Computed values

Compound & Symmetry & System & Method & Effective mass of electrons [m_0] \\
\hline
ordered HfGe0.5Si0.5O4 & I-4 & - & DFT (PBEsol) & 1.21 \\
Li3Ni2OsO6 & C2/m & - & r2SCAN+U & 1.90 \\
ordered HgSi0.5Ge0.5P2 & I-4 & - & HSE06 hybrid DFT & 0.10 \\
F6RbScSr & Imma & - & r2SCAN meta-GGA & 2.50 \\
AgMnNaTe2 & P3m1 & - & r2SCAN+rVV10 & 1.60 \\
C15H11NOS2 & P-1 & - & r2SCAN+rVV10 & 5.30 \\
ordered Mg0.5Zn0.5GaAlO4 & Imm2 & under biaxial strain of -1.5% in the (001) plane & PBEsol+U & 0.31 \\
Mn2CrO5 & P2/c & - & r2SCAN+U & 2.20 \\
CuC5N2H5I & P-1 & - & r2SCAN+rVV10 & 3.00 \\
BrF2IRb2 & Cmcm & - & DFT (PBEsol) & 0.82 \\
LaPdSe3Y & P2_1/m & - & r2SCAN meta-GGA & 0.41 \\
CoK2O6Pd2 & C2/m & - & r2SCAN+U & 2.10 \\